crystal  symmetry  theory  result
K2AuBr4  P4/mmm  WC  volume of the conventional unit cell (Z = 1) 235.6 Å³
Cd4ZnTe5  P1  DFT (PBEsol)  cell volume V 328.5 Å³; number of formula units Z 1; volume per atom 32.85 Å³